First-principles data

[r²SCAN] cubic HfLaN2 (space group Fd-3m, cubic): volume of the unit cell (Z = 16) = 922.2 Å³, volume per atom = 14.41 Å³
[r²SCAN] trigonal Cd4S5Se3Zn4 (space group P3m1, trigonal): volume of the unit cell = 377.2 Å³, number of formula units Z = 1